{"formula": "orthorhombic Ti5Co6Zn", "sg": "Immm, no. 71", "xc": "PBEsol+DMFT", "Sommerfeld parameter γ [mJ/(mol K²)]": 54.77}
{"formula": "RuPtAgAl", "sg": "F-43m", "xc": "PBEsol+DMFT", "Sommerfeld parameter γ [mJ/(mol K²)]": 19.856}
{"formula": "tetragonal NiAg2Zn3", "sg": "P4/mmm, no. 123", "xc": "PBEsol+DMFT", "Sommerfeld parameter γ [mJ/(mol K²)]": 5.742}
{"formula": "rhombohedral TiNi2Al2", "sg": "R3m, no. 160", "xc": "PBEsol+DMFT", "Sommerfeld parameter γ [mJ/(mol K²)]": 10.370}